First-principles data

Formula	Symmetry	Functional	Result
lutetium tantalate	I4$_{1}$/a, No. 88	r2SCANh	conventional cell volume 283.2 Å³; number of atoms in the cell 24; volume per atom 11.80 Å³
ordered Sn$_{0.5}$Si$_{0.5}$O$_{2}$	I$\bar{4}$, No. 82	LDA	conventional cell volume (12 atoms) 190.8 Å³
Cr$_{3}$NbN$_{4}$	P4/mmm, No. 123	PBE	conventional cell volume (Z = 1) 76.35 Å³
SrSnS$_{2}$	P2$_{1}$/m, No. 11	PET-OMAD-S (machine-learned potential)	conventional cell volume (8 atoms) 203.6 Å³
lithium metatitanate	Cmc2$_{1}$, No. 36	r2SCAN	conventional cell volume (24 atoms) 264.5 Å³
wolframite indium niobate	-	r2SCAN+rVV10	conventional cell volume 143.9 Å³; number of formula units Z 2; volume per atom 11.99 Å³
Al1 Cs1 Ge3 O8	P4₂/m	r2SCAN+rVV10	conventional cell volume 565.2 Å³; number of atoms in the cell 52; volume per atom 10.87 Å³
ZrSnO$_{4}$	Cmmm, No. 65	PBE	conventional cell volume 153.3 Å³; number of atoms in the cell 12
Ti$_{3}$Zn$_{2}$NiInAl$_{2}$	Amm2, No. 38	SevenNet-l3i5 (machine-learned potential)	conventional cell volume (Z = 2) 284.4 Å³
Sc$_{2}$PdAu	P4/mmm, No. 123	rMS-RPBEl	conventional cell volume (4 atoms) 75.60 Å³
TaSn$_{3}$Te$_{6}$Se$_{2}$	Pm, No. 6	r2SCAN+rVV10	conventional cell volume (12 atoms) 372.2 Å³
scandium niobate	C2/c, No. 15	r2SCAN	conventional cell volume 263.3 Å³; number of atoms in the cell 24
Nb$_{4}$ZnC$_{2}$P	P$\bar{6}$m2, No. 187	r2SCAN	conventional cell volume (Z = 1) 113.0 Å³
CaNiSb$_{2}$	I$\bar{4}$2d, No. 122	HSE06+D3	conventional cell volume (Z = 4) 349.9 Å³
Gd$_{3}$Fe$_{4}$AmO$_{12}$	Pm, No. 6	r2SCAN+U	conventional cell volume 232.4 Å³; number of atoms in the cell 20
RbCuTiN2	P-4m2	r2SCAN	conventional cell volume (5 atoms) 83.66 Å³
Al$_{2}$B$_{2}$N$_{3}$As	Imm2, No. 44	r2SCAN+rVV10	conventional cell volume (Z = 2) 199.2 Å³
CaZrGe$_{2}$O$_{7}$	C2, No. 5	r2SCAN	conventional cell volume (22 atoms) 295.5 Å³
Ti2AuC	R-3m	PBEsol	conventional cell volume (hexagonal axes) 162.2 Å³; number of formula units Z 3
FePt9Ga2	P4/mmm	r2SCAN	conventional cell volume 178.1 Å³; number of atoms in the cell 12; volume per atom 14.84 Å³
4H-zinc sulfide	P6$_{3}$mc, No. 186	rSCAN	conventional cell volume 156.3 Å³; number of atoms in the cell 8
TiTa$_{2}$C$_{2}$	Immm, No. 71	SCAN+rVV10	conventional cell volume (Z = 2) 125.7 Å³
Sc$_{2}$TiZn	P4/mmm, No. 123	mBEEF	conventional cell volume (Z = 1) 79.13 Å³; volume per atom 19.78 Å³
Ga$_{4}$AlN$_{2}$As$_{3}$	R3m, No. 160	HISS	conventional cell volume (hexagonal axes, Z = 3) 526.5 Å³
Heusler YAu$_{2}$In	Fm$\bar{3}$m, No. 225	r2SCAN	conventional cell volume (Z = 4) 336.2 Å³
RbNa$_{2}$P	Pmmn, No. 59	PBEsol	conventional cell volume (Z = 2) 234.2 Å³; volume per atom 29.27 Å³
Na2MnUSe4	P2/m	r2SCAN	conventional cell volume 196.2 Å³; number of atoms in the cell 8
TaNb$_{2}$W$_{3}$	P4/mmm, No. 123	SG4	conventional cell volume (6 atoms) 99.24 Å³
ZrSiN$_{2}$O	Cc, No. 9	r2SCAN	conventional cell volume (20 atoms) 307.7 Å³; volume per atom 15.38 Å³
ScFe$_{2}$GeC	Cmcm, No. 63	PBEsol	conventional cell volume (Z = 4) 248.2 Å³; volume per atom 12.41 Å³
Zr$_{5}$CN$_{4}$	C2/m, No. 12	PET-OMAD-S (machine-learned potential)	conventional cell volume (Z = 2) 239.5 Å³
HgZn$_{4}$STe$_{4}$	I$\bar{4}$, No. 82	PBE0-1/3	conventional cell volume 554.8 Å³; number of formula units Z 2; volume per atom 27.74 Å³